formula & space group & system & theory & remark & result \\
\hline
MgFe$_{2}$PdO$_{6}$ & R3, no. 146 & T/K = 300 & r2SCAN+U & - & lattice thermal conductivity κ$_{L}$ of an individual 100 nm crystallite along the a axis 7.1 W/m-K; lattice thermal conductivity along the b axis within a single 100 nm grain 7.1 W/m-K; intragranular κ$_{lat}$ along the c axis (grain size 100 nm) 8.3 W/m-K \\
CuAlGeS$_{4}$ & I$\bar{4}$, no. 82 & - & r²SCAN & - & electronic contribution to the dielectric constant 6.12; lattice contribution to the static dielectric constant 2.18; refractive index n 2.47; double refraction 0.079; sub-bandgap reflectance 0.180; clamped-ion polarisability 21.5 Å³ per formula unit \\
CaFeRh & Imma, no. 74 & - & r²SCAN & - & Fe 3d orbital occupancy per atom 6.6; mean energy of the filled iron 3d states measured from the Fermi level -2.93 eV; Rh 4d orbital occupancy per atom 8.7; mean energy of the filled rhodium 4d states measured from the Fermi level -2.23 eV \\
BaW$_{2}$O$_{7}$ & P2$_{1}$/c, no. 14 & - & r²SCAN & - & calculated density 7.12 g/cm³; formation energy with respect to competing phases 26 meV per atom; E$_{coh}$ per atom 6.41 eV atom⁻¹ \\
ilmenite-type MgGeO$_{3}$ & R$\bar{3}$, no. 148 & substitutional N impurity at the O site & r2SCAN with HSE06 band edges & further charges may be stable & unpaired electron count at charge +3 0.00; unpaired electron count at charge +2 1; unpaired electron count at charge 0 1; unpaired electron count at charge -1 0.00 \\
InTeSe & P2$_{1}$/c, no. 14 & - & r2SCAN+rVV10 and r2SCAN & - & hole Fröhlich coupling constant 0.813; hole polaron binding energy 12 meV; average LO phonon energy 14 meV \\
NbWB$_{2}$ & P$\bar{1}$, no. 2 & - & RPA@r2SCAN & - & ΔE vs. Amm2 order 1.716 meV per atom \\
La2HfIn9 & P4/mmm & - & r²SCAN & - & formation energy per atom -0.44 eV atom⁻¹ \\
Ba1 F6 Nb1 & #166 & - & r²SCAN & - & magnetic moment on the niobium atom 0.48 μB \\
Rh$_{5}$B$_{4}$ & P6$_{3}$/mmc, no. 194 & - & r²SCAN & - & Drude plasma energy ħΩ_p 3.61 eV; Fermi velocity v$_{F}$ (rms) 3.39 ×10⁵ m/s; figure of merit ρ$_{0λ}$ 16.0 ×10⁻¹⁶ Ω m²; minimum plasma energy ħω_p 3.40 eV; highest plasma frequency ω$_{p}$ in any direction 3.71 eV; product of bulk resistivity and mean free path (ρ$_{0λ}$) along the optimal axis 15.6 ×10⁻¹⁶ Ω m² \\
Ca(BF$_{4}$)$_{2}$ & C2/c, no. 15 & - & r²SCAN & - & V$_{zz}$ at the Ca nucleus -0.88 ×10²¹ V/m²; asymmetry parameter η of the Ca EFG tensor 0.32; magnitude of the Ca quadrupole coupling constant 0.865 MHz; max. NQR freq. (Ca) 0.183 MHz; V$_{zz}$ at the B nucleus -0.076 ×10²¹ V/m²; asymmetry parameter η of the B EFG tensor 0.45 \\
KTa$_{0.5}$Nb$_{0.5}$O$_{3}$/Sr$_{0.5}$Ca$_{0.5}$SnO$_{3}$, pseudomorphic on SrTiO$_{3}$(001) & - & - & a dielectric-dependent hybrid + spin-orbit coupling & - & valence band offset ΔE$_{v}$ (positive if lower in Sr$_{0.5}$Ca$_{0.5}$SnO$_{3}$) 0.515 eV; calculated band gap of KTa$_{0.5}$Nb$_{0.5}$O$_{3}$ 3.378 eV; calculated band gap of Sr$_{0.5}$Ca$_{0.5}$SnO$_{3}$ 4.999 eV \\
Cu3CdCl8 & C2/m & - & HSE06 & - & calculated minimum direct band gap 2.55 eV \\
C10H12CuN8S2 & P21/c & - & r2SCAN+rVV10 & - & V$_{zz}$ at the Cu nucleus -9.10 ×10²¹ V/m²; asymmetry parameter η of the Cu EFG tensor 0.15; magnitude of the Cu quadrupole coupling constant 48.4 MHz; max. NQR freq. (Cu) 24.3 MHz; V$_{zz}$ at the S nucleus 20.2 ×10²¹ V/m²; asymmetry parameter η of the S EFG tensor 0.10 \\
C24H26Cl2N4O12 & P2/c & - & r2SCAN+rVV10 & - & N 2p orbital occupancy per atom 3.5; VBM-referenced center of mass of the occupied N 2p partial DOS -6.58 eV; Cl 3p orbital occupancy per atom 5.7; VBM-referenced center of mass of the occupied Cl 3p partial DOS -0.15 eV \\
2H-SiC & P63mc & O substituting for C, 1 in 18 & r²SCAN & - & lowest photon energy hν with α ≥ 10 μm⁻¹ 1.223 eV; spectral reflectance at 589 nm 18.59 %; real part of the complex refractive index at 589 nm 2.472; imaginary refractive index (589 nm) 0.302; real part of the complex refractive index at 193 nm 3.698; imaginary refractive index (193 nm) 1.410 \\